First-principles data

We ran MACE-MPA-0+D3(BJ) (machine-learned potential) on La1 Nb1 O6 Sr2 in C2/m, #12 and found that its conventional cell volume (Z = 2) is 306.0 Å³. We ran DFT (r2SCAN) on Ag1 Au1 Hf1 Mg1 in F-43m, #216 and found that its conventional cell volume (16 atoms) is 294.2 Å³. When Os2 Si3 Ti2 W2 in Ima2, #46 is calculated with DFT-PBE, the conventional cell volume (36 atoms) is 527.4 Å³ and the volume per atom is 14.65 Å³. When LaPO4 in P21/c is calculated with revPBE+D3, the conventional cell volume (24 atoms) is 308.9 Å³. When Cl1 F1 H4 K6 in C2/m, #12 is calculated with HISS, the conventional cell volume is 564.3 Å³ and the number of atoms in the cell is 24. When C2 N2 Ta1 Ti3 in R-3m, #166 is calculated with PET-OMAD-S (machine-learned potential), the conventional cell volume (hexagonal axes, 24 atoms) is 236.7 Å³ and the volume per atom is 9.864 Å³. When SnBeS2 in P4mm is calculated with vdW-DF-cx, the conventional cell volume is 78.23 Å³, the number of atoms in the cell is 4 and the volume per atom is 19.56 Å³. When Pb2Se3 in R-3c is calculated with vdW-DF-C09, the conventional cell volume (hexagonal axes, Z = 6) is 935.5 Å³ and the volume per atom is 31.18 Å³. We ran DFT-PBEsol on B2 Ta2 V1 in P4/mbm, #127 and found that its conventional cell volume is 114.6 Å³ and its number of formula units Z is 2. We ran vdW-DF2 on Sc2SSeTe in P21/m and found that its conventional cell volume is 281.4 Å³ and its number of formula units Z is 2. We ran DFT (r2SCAN) on Ac1 Au5 in P6/mmm, #191 and found that its conventional cell volume (Z = 1) is 130.6 Å³. When Ca4 Sb2 Te3 Zn2 in P-3m1, #164 is calculated with r²SCAN+rVV10, the conventional cell volume (Z = 1) is 316.5 Å³.